Computed values

CsF₆RhTl [P312] was studied in r²SCAN, where its cesium electric field gradient (Vzz) equals -2.56 ×10²¹ V/m², its EFG asymmetry parameter η at the Cs site equals 0.00, its unsigned quadrupole coupling constant (QCC) of Cs equals 0.212 MHz, its max. NQR freq. (Cs) equals 0.045 MHz, its thallium electric field gradient (Vzz) equals 13.8 ×10²¹ V/m² and its EFG asymmetry parameter η at the Tl site equals 0.00.

C15 HoPt₂(111) (terminated by Ho over Pt) was studied in r²SCAN, where its work function Φ equals 3.9 eV.

Within r2SCAN+rVV10, Si₀.₅₇Al₀.₄₃O₀.₉₅N₀.₅₆ glass (remark: a learned potential made the glass) is found to have a density of 2.901 g/cm³, a modulus of elasticity of 167.149 GPa, an average coordination number of the cations of 4.136, an average bond distance of 1.749 angstrom and a ΔE_form of -2.297 eV/atom.

A Ce substitutional on Al in w-AlN was studied in HSE, where its zero-phonon line for electron capture in charge state +1 equals 3.03 eV, its lattice relaxation energy for electron capture by the +1 charge state equals 0.68 eV, its avg. phonon energy (e⁻ capture at q = +1) equals 90 meV, its lower bound on the HR factor for electron capture at charge +1 equals 7.6, its classical electron capture barrier ΔEb (initial charge +1) equals 2.01 eV and its emission maximum assuming radiative electron capture by a center of charge +1 equals 2.35 eV.

Within DFT-LDA, I₆MgSn₂ [C2/m] is found to have an electron effective mass m* of 0.40 m_e.

Within r²SCAN, In₂La₃Zn₃ [Cmcm] (remark: metallic, and in good metals electrons carry most of the heat) is found to have a ratio of bulk to shear moduli (K/G) of 1.85, a P-wave velocity VP of 3.68 km s⁻¹, a speed of sound (transverse waves) of 2.06 km s⁻¹, a vm of 2.29 km s⁻¹, a Debye temperature TD of 231 K and a minimal lattice thermal conductivity (k_min) of 0.49 W/(m K).

Within r²SCAN, MnNbNi [Imma] is found to have a magnetic moment of 0.0 μB per atom.

Within r2SCAN + spin-orbit coupling, conduction electrons in ordered Mg₀.₇₅Zn₀.₂₅Se [P4̄3m] is found to have a highest power factor normalised by the relaxation time at 300 K of 1.8 ×10¹⁰ W/(m K² s), a highest power factor normalised by the relaxation time at 600 K of 4.9 ×10¹⁰ W/(m K² s) and a highest power factor normalised by the relaxation time at 900 K of 10 ×10¹⁰ W/(m K² s).

crystalline MoZrN2 on amorphous HfO2 was studied in r2SCAN with HSE06 band edges (remark: a learned potential made the glass; doubtful), where its p-SBH equals 4.272 eV.

Within r2SCAN+rVV10 shifted to the HSE06 gap, Ag₂InScSe₄ [I4̄] is found to have a RI (long-wavelength limit) of 2.56, an electronic contribution to the dielectric constant of 6.57, an index of refraction at 589 nm of 2.88, a long-wavelength birefringence of 0.005, a birefringence at 589 nm of 0.056 and an optical absorption edge at 1 μm⁻¹ (direct transitions only) of 2.29 eV.

Within r2SCAN+rVV10, PaAs₂ (101) deposited on InS (010) (remark: this method failed a lab check: work of separation) is found to have a work of separation (WoS) of 1.57 J m-2.

CMgTi₂Zr [P4/mmm] was studied in r²SCAN, where its Zr 4d contribution to N(EF) in states per eV per Zr atom equals 0.36, its Ti 3d contribution to N(EF) in states per eV per Ti atom equals 0.62 and its C 2p contribution to N(EF) in states per eV per C atom equals 0.030.